RPBE predicts that Li2MgBi [P4/mmm, No. 123] has a unit cell volume (Z = 1) of 88.56 Å³.
r²SCAN+rVV10 predicts that PbGe2I6 [R-3m, No. 166] has a unit cell volume (hexagonal axes) of 1015 Å³, a number of formula units Z of 3 and a volume per atom of 37.59 Å³.
DFT-PBEsol predicts that Cr2Bi [I4/mmm, No. 139] (remark: doubtful) has a unit cell volume of 99.30 Å³ and a number of formula units Z of 2.
HSE06+D3(BJ) gives Al2SeSH2 [P1, No. 1] (remark: doubtful: the cell isn't fully relaxed) a unit cell volume (12 atoms) of 230.4 Å³ and a volume per atom of 19.20 Å³.
DFT-r2SCAN predicts that wurtzite lithium bromide [P63mc, No. 186] has a unit cell volume of 100.1 Å³ and a number of atoms in the cell of 4.
r²SCAN+rVV10 gives GeSiTe3 [P-31m, No. 162] a unit cell volume (Z = 2) of 290.0 Å³ and a volume per atom of 29.00 Å³.
DFT-r2SCAN gives CaHfZrN3 [P3m1, No. 156] a unit cell volume of 75.84 Å³ and a number of atoms in the cell of 6.
DFT-r2SCAN gives Ca10Al6Ge9 [R-3m] a unit cell volume (hexagonal axes, Z = 6) of 3507 Å³.
DFT-r2SCAN gives Ag6GaAl5 [C2/m, No. 12] a unit cell volume (Z = 2) of 396.5 Å³.
DFT-PBE gives ZnCuOS [Pmmm, No. 47] a unit cell volume of 59.34 Å³ and a number of atoms in the cell of 4.
DFT-r2SCAN predicts that Ni8AgAu [P2/m, No. 10] has a unit cell volume of 121.2 Å³ and a number of formula units Z of 1.
PET-OMat-S (machine-learned potential) predicts that Y3NiCu2Al3 [P-62m] has a unit cell volume of 170.1 Å³ and a number of formula units Z of 1.
PET-OMAD-S (machine-learned potential) gives SrCuZnGa2 [I-4m2, No. 119] a unit cell volume of 190.4 Å³ and a number of formula units Z of 2.
DFT-PBEsol gives sphalerite zinc selenide a unit cell volume (Z = 4) of 179.3 Å³.
PBE+D3 gives germanium disulfide (GeS2) [P42/nmc, No. 137] a unit cell volume (6 atoms) of 137.1 Å³ and a volume per atom of 22.85 Å³.
DFT-r2SCAN predicts that Y6C2OSe3 [C2/m] has a unit cell volume (24 atoms) of 471.1 Å³ and a volume per atom of 19.63 Å³.
DFT-r2SCAN gives MgHg3O4 [P-43m, No. 215] a unit cell volume of 128.3 Å³ and a number of formula units Z of 1.
SevenNet-0 (machine-learned potential) gives Rh3Ag2In [P4/mmm, No. 123] a unit cell volume of 99.21 Å³, a number of atoms in the cell of 6 and a volume per atom of 16.53 Å³.
rev-vdW-DF2 gives ZrSnS2Se2 [Cm] a unit cell volume (12 atoms) of 294.6 Å³ and a volume per atom of 24.55 Å³.
DFT-PBEsol predicts that Sc3ZrAs2 [P-4m2, No. 115] has a unit cell volume of 116.4 Å³ and a number of atoms in the cell of 6.
DFT (LDA) gives Ta2V3Mn [R-3m, No. 166] a unit cell volume (hexagonal axes, Z = 3) of 248.1 Å³.
DFT-r2SCAN predicts that Ti2O(PO4)2·2H2O [P-1, No. 2] has a unit cell volume of 420.7 Å³ and a number of formula units Z of 2.
DFT-PBE predicts that In3AlSb4 [P3m1, No. 156] has a unit cell volume of 278.9 Å³ and a number of atoms in the cell of 8.
DFT-r2SCAN gives silver nitrate (AgNO3) [P21/m, No. 11] a unit cell volume of 128.8 Å³ and a number of atoms in the cell of 10.